Calculated properties

With TASK, we obtain for IrCo3Ti4Sb4 (#215) a median energy of the optical transitions of 3.415 eV. Calculations on potassium niobium oxide (KNbO3) (#99) with PBEsol yield a median energy of the optical transitions of 5.275 eV.